{"formula": "PdRhSe₄", "sg": "P2/m, No. 10", "xc": "r²SCAN", "phonon cutoff energy [meV]": 30}
{"formula": "Ba₃Al₂Si₂", "sg": "Immm, No. 71", "xc": "r²SCAN", "phonon cutoff energy [meV]": 46}
{"formula": "Ti₃GeO", "sg": "Cmcm, No. 63", "xc": "r²SCAN", "phonon cutoff energy [meV]": 64}
{"formula": "ErNi₄As₂", "sg": "P4₂/mnm, No. 136", "xc": "r²SCAN", "phonon cutoff energy [meV]": 36}
{"formula": "ErPdIn", "sg": "P-62m, No. 189", "xc": "r²SCAN", "phonon cutoff energy [meV]": 24}
{"formula": "antiperovskite La₃InN", "xc": "r²SCAN", "phonon cutoff energy [meV]": 44}
{"formula": "Mo₃B", "sg": "Cmcm, No. 63", "xc": "r²SCAN", "phonon cutoff energy [meV]": 77}
{"formula": "YbNiAl", "sg": "P-62m, No. 189", "xc": "r²SCAN", "phonon cutoff energy [meV]": 39}
{"formula": "MgNi₂Sb", "sg": "Fm-3m, No. 225", "xc": "r²SCAN", "phonon cutoff energy [meV]": 36}
{"formula": "B8 aluminum monophosphide", "xc": "r²SCAN", "phonon cutoff energy [meV]": 57}
{"formula": "Ca₂Pt₃ZnSi₄", "sg": "P-4m2, No. 115", "xc": "PBEsol with spin–orbit coupling", "phonon cutoff energy [meV]": 46}